Calculated properties

Crystal	Space group	System	Functional	Density of states N(E) averaged over approximately E<sub>F</sub> ± 0.2 eV [states/eV per atom]	Average band velocity magnitude at E<sub>F</sub> [10⁵ m/s]
MoTa<sub>2</sub>Ti	Fm-3m	at the lattice parameters of TiV<sub>2</sub>Mo	BEEF-vdW	1.252	5.250